Task: estimate the r2SCAN+rVV10 result for Cs3PuS8Sm3 in R-3m, no. 166 (remark: 4f levels left out).
Answer: energy above hull 14 meV/atom, density 4.74 g/cm³ and net moment without 4f moments 4 μB per formula unit

Task: estimate the DFT-r2SCAN result for CoRh2V in P4/mmm, no. 123.
Answer: density 10.1 g/cm³

Q: What does DFT-r2SCAN give for LiO6SbTe in P-31c, no. 163?
A: The field gradient's asymmetry (Te) is 0.00, the field gradient Vzz (O) is -11.3 ×10²¹ V/m², the field gradient's asymmetry (O) is 0.89, the quadrupole coupling size (O) is 6.99 MHz and the highest NQR line (O) is 1.88 MHz.

Q: What does r2SCAN+rVV10 give for AlCl6In2K in P-3m1, no. 164?
A: The electron density of states mass is 3.1 m_e, the effective density of conduction states at 300 K is 1.3e+20 per cm³, the distance to the next conduction band is 0.39 eV, the hole mass is 1.6 m_e, the hole density of states mass is 8.8 m_e and the effective density of valence states at 300 K is 6.5e+20 per cm³.

Task: estimate the DFT-HSE06 result for a vacant O site (Va_O) in Lu2O6W in P212121, no. 19 (site 4a at 0.09 0.84 0.03) (remark: further charges may be stable).
Answer: transition level above valence band (+2/0) 3.90 eV, transition level below conduction band (+2/0) 1.06 eV, transition level above valence band (0/-1) 4.58 eV and transition level below conduction band (0/-1) 0.38 eV

Q: What does r2SCAN+rVV10 with HSE06 band edges give for the SrF2 (111) (Fm-3m)/Ge4As2Te7 (0001) (R-3m) heterojunction?
A: The valence offset (film less substrate) is -4.74 eV.

Q: What does r2SCAN+D3(BJ)+SOC give for the CuNbPtRh (100) surface in I-4m2, no. 119 (3.9 Å film)?
A: The work function is 5.00 eV.

Q: What does DFT-r2SCAN give for AlGaSe3 in Cc, no. 9?
A: The formation energy is -0.85 eV per atom.

Q: What does r2SCAN+rVV10 give for Bi4Rh2Sr3 in C2/m, no. 12?
A: The elastic constant (C11) is 67.5 GPa, the elastic constant (C12) is 47.1 GPa, the elastic constant (C13) is 30.7 GPa, the elastic constant (C22) is 97.4 GPa, the elastic constant (C23) is 31.5 GPa and the elastic constant (C33) is 72.3 GPa.

Q: What does DFT-r2SCAN give for NiPZr2 in P21/m, no. 11?
A: The mean on site force constant (Zr) is 154 N/m, the mean on site force constant (Ni) is 126 N/m and the mean on site force constant (P) is 169 N/m.

Task: estimate the DFT-r2SCAN result for La4Ni3Pd in Pmm2, no. 25.
Answer: width of hyperbolic range 0.00 eV and mean interband ε2 from 800 to 2500 nm 26

Task: estimate the r2SCAN+SOC result for holes in Sb2OSe2 in C2/m (remark: The undoped crystal's own electrons and holes change the coefficient by 10 μV/K or more up to 10¹⁹ per cm³ at 900 K, and the second set's often at heavier doping and lower temperature too. Those values, of which some even have their sign reversed, hang on the gap, and on giving electrons and holes the same relaxation time. r2SCAN usually makes a gap too narrow. HSE06 gives these bands a gap of 1.35 eV).
Answer: Seebeck coefficient at 300 K (doping 1e+18 per cm³) 680 μV/K, Seebeck coefficient at 300 K (doping 1e+19 per cm³) 482 μV/K, Seebeck coefficient at 300 K (doping 1e+20 per cm³) 287 μV/K and Seebeck coefficient at 300 K (doping 1e+21 per cm³) 111 μV/K

Q: What does r2SCAN+rVV10 give for Cu (100) (Fm-3m) covered by Nb3Te (100) (Pm-3n), fit 3?
A: The work of separation is 2.83 J/m², the shortest distance across is 2.40 Å and the contact potential is -0.868 eV.

Task: estimate the DFT-r2SCAN result for the Pt2Ga3–α-Ga2O3 (0001) interface.
Answer: interface energy 1.14 J/m²

Task: estimate the r2SCAN with HSE06 band edges result for a substitutional Tl impurity at the Pb site (Tl_Pb) in beta-lead(II) tellurite.
Answer: zero phonon line (electron capture at charge 0) 2.65 eV, relaxation energy (electron capture at charge 0) 0.99 eV, mean phonon energy (electron capture at charge 0) 43 meV, classical barrier to nonradiative capture (electron capture at charge 0) 0.70 eV, emission peak if radiative (electron capture at charge 0) 1.66 eV and emission width at 300 K (electron capture at charge 0) 0.59 eV

Task: estimate the DFT-r2SCAN result for In6SnZn in C2/m, no. 12.
Answer: colour CIELAB (L*) 96, colour CIELAB (a*) 0.00, colour CIELAB (b*) 0.00 and colour CIELAB (C*) 1

Task: estimate the DFT-r2SCAN result for CaNi in Cmcm, no. 63.
Answer: permittivity at 633 nm (ε1) -3.1 and permittivity at 633 nm (ε2) 17

Q: What does DFT-r2SCAN give for CuHf in P4/nmm, no. 129?
A: The states at the Fermi level is 0.54 per eV per atom.

Task: estimate the B3LYP result for Sr2MgBi2 in Cmc21.
Answer: computed band gap 1.52 eV

Task: estimate the DFT-r2SCAN result for Ga3Ir4La2Sb in P-4m2, no. 115.
Answer: states at the Fermi level per eV per atom of its element (Sb 5p) 0.53

Task: estimate the DFT-PBEsol result for ottemannite (Sn2S3) in Pnma (+1% uniaxial strain along [010]) (remark: without LO-TO splitting).
Answer: highest zone-center phonon frequency 309 cm⁻¹

Task: estimate the DFT-r2SCAN result for NaCoHfS3 in P21/m.
Answer: energy above hull 30 meV/atom, cohesive energy 4.87 eV/atom, density 5.04 g/cm³ and formation energy with spin-orbit coupling -1.365 eV/atom

Q: What does r2SCAN, with independent particles give for NOsW2 in P4/nmm, no. 129?
A: The film's extinction coefficient k at 365 nm is 3.14 and the film's refractive index n at 365 nm is 3.56.

Experimentally, unstrained Bi4GeTe7 (hexagonal, P-3m1) has a = 4.352, c = 23.925 Å. Experimentally, unstrained Bi4GeTe7 (trigonal, P-3m1) has a density of 7.638 g/cm³ (calculated from lattice parameters).
Q: What does r2SCAN+rVV10 give for Bi4GeTe7 in P-3m1, no. 164 (-3% biaxial strain in the (0001) plane)?
A: The lattice constant a is 4.228 Å, the lattice constant c is 25.20 Å, the density is 7.668 g/cm³, the mean distance to the nearest neighbour is 3.028 Å, the shortest distance from Te to its first shell of neighbours is 2.963 Å and the longest distance from Te to its first shell of neighbours is 3.244 Å.